Calculated properties

We ran r2SCAN+rVV10 on Sr2PdAuSb2 (space group P-6m2) and found that its Pd 4d orbital occupancy per atom is 9.5, its centroid of the occupied Pd 4d PDOS (EF = 0) is -2.50 eV, its Au 5d orbital occupancy per atom is 9.7, its centroid of the occupied Au 5d PDOS (EF = 0) is -4.75 eV, its Sb 5s orbital occupancy per atom is 1.7 and its centroid of the occupied Sb 5s PDOS (EF = 0) is -9.28 eV.